First-principles data

| formula | space group | theory | formation energy per atom [eV per atom] |
|---|---|---|---|
| Ba3Os5O15 | P4/mbm | r2SCAN meta-GGA | -1.73 |
| MgLa2O4 | Imma | BEEF-vdW | -3.17 |
| CsInSnF6 | P312 | r2SCAN meta-GGA | -2.64 |
| SrAuBi | P63mc | DFT (PBEsol) | -0.76 |
| InGaAlSe3 | Cm | r2SCAN+D3(BJ) | -0.70 |
| Sr2ZnPtO6 | C2/m | r2SCAN meta-GGA | -1.80 |
| Y3Rh2AgIn3 | P-62m | r2SCAN meta-GGA | -0.72 |
| Zr3SnO8 | Pc | HSE06 hybrid DFT | -3.09 |